Calculated properties

crystal	symmetry	system	functional	result
TaNiAu	Imm2	-	DFT-r2SCAN	absorptive part of the interband relative permittivity at 3 eV 27; absorptive part of the interband relative permittivity at 5 eV 9.4
Mg<sub>2</sub>Si<sub>2</sub>AsP<sub>3</sub>	No. 5	Mg monovacancy (V<sub>Mg</sub>), in the growth environment that most promotes this defect	r2SCAN with HSE06 band edges	formation energy for E<sub>F</sub> in the middle of the band gap 2.48 eV